DFT results

| Crystal | Space group | Theory | Unit cell volume (Z = 1) [Å³] | Volume per atom [Å³] |
|---|---|---|---|---|
| ZrFe6Sn6 | P6/mmm | DFT (r2SCAN) | 222.4 | 17.11 |